| Crystal | Space group | Method | Result |
|---|---|---|---|
| ZrAg$_3$ | P6$_3$/mmc, no. 194 | r2SCAN-L | unit cell volume (8 atoms) 151.5 Å³ |
| CoPdSn$_2$ | P-3m1, no. 164 | DFT-PBEsol | unit cell volume 72.10 Å³; number of formula units Z 1 |
| HgPbSn$_2$Te$_4$ | P2/m, no. 10 | DFT-r2SCAN | unit cell volume 255.2 Å³; number of formula units Z 1 |
| Ni$_6$RhZn | P4/mmm, no. 123 | DFT-r2SCAN | unit cell volume 90.08 Å³; number of atoms in the cell 8; volume per atom 11.26 Å³ |
| Pr$_2$Cd$_6$O$_8$(O$_2$) | P-1, no. 2 | DFT-r2SCAN | unit cell volume (72 atoms) 1020 Å³ |
| ZrScAg8 | C2/m | DFT-r2SCAN | unit cell volume (20 atoms) 364.5 Å³ |
| CdCu2 | I4/mmm | DFT-PBEsol | unit cell volume (6 atoms) 84.47 Å³; volume per atom 14.08 Å³ |
| Mg$_2$PbZnSe$_4$ | I-42m, no. 121 | HISS+SOC | unit cell volume (Z = 2) 447.7 Å³ |
| La$_3$GaO | C2/m, no. 12 | r2SCAN+D3(BJ)-ATM | unit cell volume 569.8 Å³; number of formula units Z 4 |
| BiGeSbTe4 | C2/m, No. 12 | r2SCAN+rVV10 | unit cell volume (Z = 4) 892.1 Å³ |
| CrTi$_{23}$O$_{48}$ | Cm, no. 8 | r2SCAN+U | unit cell volume 1716 Å³; number of formula units Z 2; volume per atom 11.92 Å³ |
| Sr$_2$Ag$_2$Ge | C2/c, no. 15 | PET-OMat-S (machine-learned potential) | unit cell volume 533.9 Å³; number of formula units Z 4; volume per atom 26.70 Å³ |
| YIn2Ga2 | I4/mmm | DFT-r2SCAN | unit cell volume (Z = 2) 237.5 Å³; volume per atom 23.75 Å³ |
| BiSbS2Br2 | P-1 | r2SCAN+D3(BJ) | unit cell volume 331.9 Å³; number of atoms in the cell 12 |
| Mg$_2$HgZnO$_4$ | P4mm, no. 99 | DFT-r2SCAN | unit cell volume 89.99 Å³; number of formula units Z 1 |
| cubic perovskite CsSnCl$_3$ | - | DFT-PBEsol | unit cell volume (5 atoms) 168.7 Å³; volume per atom 33.74 Å³ |
| MgZnInSn | P3m1, no. 156 | PET-MAD-S 1.6 (machine-learned potential) | unit cell volume 95.22 Å³; number of atoms in the cell 4; volume per atom 23.81 Å³ |
| CaTl$_3$ | Pm-3m, no. 221 | DFT-PBEsol | unit cell volume (Z = 1) 108.1 Å³; volume per atom 27.03 Å³ |
| ZrMoCN | P3m1, no. 156 | DFT (LDA) | unit cell volume 42.93 Å³; number of atoms in the cell 4 |
| Sc$_2$GaAlN$_4$ | I-4, no. 82 | DFT-PBEsol | unit cell volume 199.9 Å³; number of formula units Z 2; volume per atom 12.49 Å³ |
| AgSbTe$_2$ | Fd-3m, no. 227 | DFT-r2SCAN | unit cell volume 1816 Å³; number of atoms in the cell 64 |
| Ni$_2$InTe | Pbcm, no. 57 | DFT-PBEsol | unit cell volume (Z = 4) 272.7 Å³; volume per atom 17.04 Å³ |
| KNaCo4Se4 | C2/m | DFT-PBE | unit cell volume (20 atoms) 384.6 Å³; volume per atom 19.23 Å³ |
| Pb$_2$Sn$_2$AsSb$_3$ | C2/m, no. 12 | DFT (LDA) | unit cell volume 445.0 Å³; number of atoms in the cell 16; volume per atom 27.81 Å³ |